{"formula": "triclinic H5LiO6Te", "sg": "P1", "xc": "r2SCAN+rVV10", "cell volume V (13 atoms) [Å³]": 106.0}
{"formula": "orthorhombic copper zinc silicon sulfide", "xc": "PET-OMat-S (machine-learned potential)", "cell volume V [Å³]": 293.5, "number of formula units Z": 2}